First-principles data

Ni3Pd5 (P4/mmm)
functional: r²SCAN
energy above hull: 18 meV/atom
cohesive energy: 4.31 eV/atom
density: 10.92 g/cm³

barium hexafluoronickelate(IV) (R-3m)
functional: r²SCAN+U
energy above hull: 27 meV/atom
density: 4.71 g/cm³

CaSi(PO₄)₂ (P-3)
functional: r²SCAN
energy above hull: 54 meV/atom
cohesive energy: 5.77 eV/atom
density: 3.34 g/cm³

Ca₂HfO₄ (calcium hafnium oxide) (Pbca)
functional: r²SCAN
energy above hull: 37 meV/atom
cohesive energy: 6.62 eV/atom
density: 5.57 g/cm³
formation energy with spin-orbit coupling: -3.491 eV/atom

K₂AcScTe₄ (potassium actinium scandium telluride) (P2/m)
functional: r²SCAN+rVV10
energy above hull: 48 meV/atom
cohesive energy: 4.06 eV/atom
density: 4.88 g/cm³
formation energy with spin-orbit coupling: -1.567 eV/atom

Na2Mn(CO3)(PO4) (P21/m)
functional: r²SCAN+U
energy above hull: 0.0 meV/atom
density: 2.83 g/cm³

CsSrAs (cesium strontium arsenide) (Pnma)
functional: r²SCAN+rVV10
energy above hull: 10 meV/atom
cohesive energy: 2.94 eV/atom
density: 4.44 g/cm³

cobalt aluminate spinel
functional: r²SCAN+U
energy above hull: 0.0 meV/atom
density: 4.41 g/cm³
expt.: density = 4.5 g/cm³ (spinel, X-ray density)

tin tetrabromide (P2₁/c)
functional: r²SCAN+rVV10
energy above hull: 0.0 meV/atom
cohesive energy: 2.62 eV/atom
density: 4.11 g/cm³
formation energy with spin-orbit coupling: -0.741 eV/atom
expt.: cohesive energy = 2.28 eV per atom (heats of formation), density = 3.7 g/cm³ (298 K), formation enthalpy = -377.4 kJ/mol (monoclinic)

Mg4ZrN4 (P-1)
functional: r²SCAN
energy above hull: 115 meV/atom
cohesive energy: 4.63 eV/atom
density: 3.53 g/cm³

Tl₂TiCl₄F₂ (C2/m)
functional: r²SCAN+rVV10
energy above hull: 13 meV/atom
cohesive energy: 3.97 eV/atom
density: 5.24 g/cm³
formation energy with spin-orbit coupling: -2.073 eV/atom

HgGa2SnCl8 (R-3m)
functional: r²SCAN+rVV10
energy above hull: 50 meV/atom
cohesive energy: 2.92 eV/atom
density: 3.63 g/cm³
formation energy with spin-orbit coupling: -1.179 eV/atom

tungsten oxytetrabromide (I4)
functional: r²SCAN+rVV10
energy above hull: 0.0 meV/atom
cohesive energy: 3.86 eV/atom
density: 5.50 g/cm³
formation energy with spin-orbit coupling: -0.988 eV/atom
expt.: formation enthalpy = -548 kJ/mol (tetragonal)

Rb2AgInBr6 (P21/c)
functional: r²SCAN+rVV10
energy above hull: 0.0 meV/atom
cohesive energy: 2.96 eV/atom
density: 4.60 g/cm³

Na₂TlSbS₄ (P-42₁c)
functional: r²SCAN+rVV10
energy above hull: 0.0 meV/atom
cohesive energy: 3.24 eV/atom
density: 4.25 g/cm³
formation energy with spin-orbit coupling: -0.751 eV/atom

TlY(SeO₄)₂ (P-3m1)
functional: r²SCAN
energy above hull: 10 meV/atom
cohesive energy: 4.32 eV/atom
density: 4.36 g/cm³
formation energy with spin-orbit coupling: -1.465 eV/atom

Li₂CaPuF₈ (lithium calcium plutonium fluoride) (I-4)
functional: r²SCAN+U
energy above hull: 0.0 meV/atom
density: 5.08 g/cm³

Na₃Co(AsO₄)(BO₃) (P2₁/m)
functional: r²SCAN+U
energy above hull: 50 meV/atom
density: 3.61 g/cm³

C₁₇H₁₂Cl₄N₂O₄ (P-1)
functional: r²SCAN+rVV10
energy above hull: 285 meV/atom
cohesive energy: 5.00 eV/atom
density: 1.67 g/cm³

AlTa(PO4)2(SO4) (Cc)
functional: r²SCAN
energy above hull: 25 meV/atom
cohesive energy: 5.73 eV/atom
density: 3.64 g/cm³
formation energy with spin-orbit coupling: -2.472 eV/atom

YTiO3 (Cc)
functional: r²SCAN+U
energy above hull: 43 meV/atom
density: 4.81 g/cm³

K₃Ni₂AsO₆ (C2/m)
functional: r²SCAN+U
energy above hull: 194 meV/atom
density: 4.67 g/cm³

C12H10O2S2 (P21/c)
functional: r²SCAN+rVV10
energy above hull: 209 meV/atom
cohesive energy: 5.02 eV/atom
density: 1.56 g/cm³

SrCuMg(PO₄)₂ (P-1)
functional: r²SCAN
energy above hull: 11 meV/atom
cohesive energy: 5.41 eV/atom
density: 4.03 g/cm³

K3Cu2Cl9 (P-3m1)
functional: r²SCAN
energy above hull: 39 meV/atom
cohesive energy: 2.85 eV/atom
density: 2.79 g/cm³

VFe₅Si₂ (vanadium iron silicide) (R-3m)
functional: r²SCAN
energy above hull: 29 meV/atom
cohesive energy: 4.93 eV/atom
density: 7.40 g/cm³

NaMgInCl₆ (sodium magnesium indium chloride) (P-31c)
functional: r²SCAN+rVV10
energy above hull: 0.0 meV/atom
cohesive energy: 3.38 eV/atom
density: 2.88 g/cm³

silicon phosphide (R3m)
functional: r²SCAN+rVV10
energy above hull: 0.0 meV/atom
cohesive energy: 4.35 eV/atom
density: 2.38 g/cm³
expt.: SiP (Cmc21): density = 2.4 g/cm³ (powder)

BaYGa (Cmcm)
functional: r²SCAN+rVV10
energy above hull: 108 meV/atom
cohesive energy: 3.61 eV/atom
density: 4.52 g/cm³

RbNi(SeO₄)₂ (R-3)
functional: r²SCAN+U
energy above hull: 60 meV/atom
density: 4.01 g/cm³

LiCu₂TaSe₄ (lithium copper tantalum selenide) (P-42m)
functional: r²SCAN+rVV10
energy above hull: 20 meV/atom
cohesive energy: 4.38 eV/atom
density: 5.43 g/cm³
formation energy with spin-orbit coupling: -0.750 eV/atom

C₁₈H₁₂O₁₄Y₂ (P-1)
functional: r²SCAN+rVV10
energy above hull: 135 meV/atom
cohesive energy: 5.67 eV/atom
density: 2.14 g/cm³